First-principles data

ordered HgBe2S1.5Se1.5 (space group P3m1)
functional: DFT (r2SCAN)
lowest optical-branch frequency at the BZ center (negative for an imaginary mode): 24.07 1/cm

Y3Pd5Cu2 (space group P4/mbm)
functional: DFT (r2SCAN)
small-sphere absorption in water over the 400–700 nm range: 22 μm²/μm³
small-sphere absorption in water over the 700–1350 nm range: 5.2 μm²/μm³

Cs2ZnAt4 (space group P2_1/m)
functional: r²SCAN+rVV10
ΔE_hull: 0.0 meV/atom
calculated density: 5.77 g cm⁻³
energy of formation including the spin-orbit interaction: -1.042 eV/atom

ZrIrCuIn (space group F-43m)
functional: DFT (PBEsol)
bulk modulus: 170 GPa